Computed values

Within DFT-r2SCAN, a pair made of a Si-on-C antisite defect and a Si-on-C antisite defect (Si(C)–Si(C)) in 4H-silicon carbide (space group P63mc) is found to have a (2+/1+) thermodynamic transition level above the valence band edge of 0.35 eV and a (1+/0) thermodynamic transition level above the valence band edge of 0.79 eV.
the silver rhodium selenide AgRh2Se4 (space group Fd-3m) was studied in DFT-r2SCAN, where its Ag-4d N(E_F) per eV per Ag atom equals 0.33, its Rh-4d N(E_F) per eV per Rh atom equals 0.67 and its Se-4p N(E_F) per eV per Se atom equals 0.84.
Within DFT-r2SCAN, the silver scandium hafnium sulfide AgScHfS4 (space group Imma) is found to have an average net Bader charge per Ag atom of 0.50 e, an average net Bader charge per Sc atom of 1.88 e, an average net Bader charge per Hf atom of 2.27 e and an average net Bader charge per S atom of -1.16 e.
Within DFT-r2SCAN, the (001) surface of tantalum sulfide Ta2S (space group Pbcm) (top layer S, then Ta) is found to have a work function Φ of 4.9 eV.